compound; case; functional; remark; result
TaN in contact with AlSb(110); -; r2SCAN with HSE06 band edges; "this method failed a lab check: a barrier's change between two contacts on one III–V crystal; this method failed a lab check: a barrier's change between two nitrides or other such compounds on Si or Ge"; "n-type Schottky barrier 1.33 eV; p-type Schottky barrier 0.24 eV"
Pt₂Si in contact with AlGaN₂(0001̄); -; r2SCAN with HSE06 band edges; this method failed its lab check; "n-type Schottky barrier 1.83 eV; p-type Schottky barrier 2.35 eV"
amorphous Ta₀.₈Mg₀.₂O₂.₂/SiGe₃ interface; -; r2SCAN with hybrid band edges; "a learned potential made the glass; this method failed its lab check"; "conduction-band edge of Ta₀.₈Mg₀.₂O₂.₂ above that of SiGe₃ 1.416 eV; valence-band edge of SiGe₃ above that of Ta₀.₈Mg₀.₂O₂.₂ 3.678 eV"
orthorhombic PtSi(100)/cubic GaSb(110) Schottky contact; -; r2SCAN+rVV10 with HSE06 band edges; this method failed a lab check: a barrier's change between two metals on one substrate; "n-type Schottky barrier 0.53 eV; p-type Schottky barrier 0.08 eV"
cubic LaSb(100)/tetragonal ScVO₄(110) Schottky contact; -; r2SCAN+rVV10 with HSE06 band edges; this method failed a lab check: a barrier's change between two metals on one substrate; "n-type Schottky barrier 0.36 eV; p-type Schottky barrier 3.78 eV"
hexagonal Zr(101̄0)/tetragonal Ba₂OTe(001) Schottky contact; -; r2SCAN+rVV10 with HSE06 band edges; this method failed a lab check: a barrier's change between two metals on one substrate; "n-type Schottky barrier 0.0969 eV; p-type Schottky barrier 2.32 eV"
ZrB₁₂ in contact with AlGaN₂(0001); -; r2SCAN with HSE06 band edges; this method failed its lab check; "n-type Schottky barrier 2.42 eV; p-type Schottky barrier 1.76 eV"
fcc Cu(100)/perovskite CaSnO₃(010) Schottky contact; -; r2SCAN+rVV10 with HSE06 band edges; this method failed a lab check: a barrier's change between two metals on one substrate; "n-type Schottky barrier 1.29 eV; p-type Schottky barrier 2.92 eV"
YSi in contact with Ge(001); -; r2SCAN with HSE06 band edges; -; "n-type Schottky barrier 0.24 eV; p-type Schottky barrier 0.41 eV"
orthorhombic Ir₂Si(001)/orthorhombic GeF₂(100) Schottky contact; -; r2SCAN+rVV10 with HSE06 band edges; this method failed a lab check: a barrier's change between two metals on one substrate; "n-type Schottky barrier 3.16 eV; p-type Schottky barrier 1.98 eV"
Ge_Si at the NiSi(001)/Si(001) interface; areal density 1.12 × 10¹⁴ cm⁻²; HSE06; "an idealized interface; the same calculation in r2SCAN failed its lab check"; "electron barrier height 0.89 eV; p-type Schottky barrier height 0.26 eV"
CaCu5-type YCo₅(0001)/trigonal BaMg₂Bi₂(0001) Schottky contact; -; r2SCAN+rVV10 with HSE06 band edges; this method failed a lab check: a barrier's change between two metals on one substrate; n-type Schottky barrier 0.427 eV
Nb in contact with AlGaAs₂(110); -; r2SCAN with HSE06 band edges; "this method failed a lab check: a barrier's change between two contacts on one III–V crystal; this method failed a lab check: a barrier's change between two nitrides or other such compounds on Si or Ge"; "n-type Schottky barrier 0.643 eV; p-type Schottky barrier 1.10 eV"
Ti(101̄0)/single-layer SnS contact; -; r2SCAN+rVV10 with HSE06 band edges; "the sheet didn't stay whole; this method failed a lab check: a barrier's change between two contacts, against spectra"; "n-type Schottky barrier 0.899 eV; p-type Schottky barrier 1.239 eV"
Pd(110)/single-layer GaS contact; -; r2SCAN+rVV10 with HSE06 band edges; this method failed a lab check: a barrier's change between two contacts, against spectra; "n-type Schottky barrier 1.13 eV; p-type Schottky barrier 2.15 eV"
TiS in contact with AlGaN₂(0001); -; r2SCAN with HSE06 band edges; this method failed its lab check; "n-type Schottky barrier 0.89 eV; p-type Schottky barrier 3.29 eV"
monoclinic Ta₂Te₃(201̄)/4H SiC(112̄0) Schottky contact; -; r2SCAN+rVV10 with HSE06 band edges; this method failed a lab check: a barrier's change between two metals on one substrate; "n-type Schottky barrier 1.79 eV; p-type Schottky barrier 1.35 eV"
Nb₆C₅ in contact with GaN(0001); -; r2SCAN with HSE06 band edges; this method failed its lab check; "n-type Schottky barrier 1.24 eV; p-type Schottky barrier 1.91 eV"
L12 ThRh₃(110)/cubic TiNiSn(110) Schottky contact; -; r2SCAN+rVV10 with HSE06 band edges; this method failed a lab check: a barrier's change between two metals on one substrate; "n-type Schottky barrier 0.25 eV; p-type Schottky barrier 0.35 eV"
Cu3Au(111) on SrMoO4(001) (scheelite structure); -; r2SCAN+rVV10 with HSE06 band edges; -; n-type Schottky barrier 1.09 eV
orthorhombic PtGe₂(110)/tetragonal Sr₂TiO₄(001) Schottky contact; -; r2SCAN+rVV10 with HSE06 band edges; this method failed a lab check: a barrier's change between two metals on one substrate; "n-type Schottky barrier 0.237 eV; p-type Schottky barrier 3.30 eV"
fcc Au(111)/loellingite FeAs₂(010) Schottky contact; -; r2SCAN+rVV10 with HSE06 band edges; this method failed a lab check: a barrier's change between two metals on one substrate; "n-type Schottky barrier 0.402 eV; p-type Schottky barrier 0.921 eV"
oP₁₀-CrB₄(100)/MoSi2-type OsAl₂(001) Schottky contact; -; r2SCAN+rVV10 with HSE06 band edges; this method failed a lab check: a barrier's change between two metals on one substrate; "n-type Schottky barrier 0.53 eV; p-type Schottky barrier 0.50 eV"
Ge_Si at the ZrSi(001)/Si(111) interface; areal density 1.95 × 10¹⁴ cm⁻²; HSE06; "an idealized interface; the same calculation in r2SCAN failed its lab check"; "electron barrier height 0.28 eV; p-type Schottky barrier height 0.87 eV"